InPdPr in #189 | DFT-r2SCAN | real part ε_1 of the complex permittivity for 633 nm light: 1.9 | imaginary relative permittivity (2nk) at 633 nm: 18
L12 Pt3Sn in Pm-3m | DFT-r2SCAN | real part ε_1 of the complex permittivity for 633 nm light: 15 | imaginary relative permittivity (2nk) at 633 nm: 48
CuPd5Zn4 in #123 | DFT-r2SCAN | real part ε_1 of the complex permittivity for 633 nm light: -8.5 | imaginary relative permittivity (2nk) at 633 nm: 13
Ta5Ga2As in Fmmm | DFT-r2SCAN | real part ε_1 of the complex permittivity for 633 nm light: 4.7 | imaginary relative permittivity (2nk) at 633 nm: 23